Computed values

Task: estimate the DFT (LDA) result for LiY2Ag (space group P4/mmm).
Answer: volume 22.8 Å^3/atom

Task: estimate the DFT-r2SCAN result for NbMo5 (space group Cmmm).
Answer: elastic tensor component C11 400 GPa, elastic tensor component C12 151 GPa, elastic tensor component C13 217 GPa, elastic tensor component C22 463 GPa, elastic tensor component C23 152 GPa and elastic tensor component C33 399 GPa

Experimentally, CoCr2O4 (Fd-3m) has a saturation moment per atom of 0.0257 μB (spinel).
Task: estimate the DFT-HSE06 result for CoCr2O4 spinel.
Answer: magnetic moment 0.43 μB per atom

Task: estimate the DFT-r2SCAN result for Sm3Ru2Ga3 (space group Cmcm) (remark: 4f levels left out).
Answer: computed E_gap 0.00 eV

Q: What does DFT-r2SCAN give for K3PuO4(OH)2·2H2O (space group P21/c)?
A: The compression modulus is 34 GPa.

Task: estimate the DFT-r2SCAN result for LiMg2ReH6 (space group R-3m).
Answer: computed lowest direct bandgap 2.61 eV and computed fundamental gap including spin–orbit effects 2.45 eV

In experiments on Ag (Fm-3m), the mean surface energy is 1.12 J/m² (polycrystal).
Q: What does SCC-DFTB (tight binding) give for a (311)-oriented surface of fcc Ag (thickness t = 7.3 Å)?
A: The surface energy σ is 1.22 J m-2.

Q: What does DFT-HSE06 give for germanium incorporated on the titanium site in a-O60Sr20Ti20 (site-averaged) (remark: this method failed its lab check; a learned potential made the glass; only 1 of 6 sites gave a value)?
A: The U_eff = E(q+1) + E(q−1) − 2E(q) at q = -1 is -1.14 eV.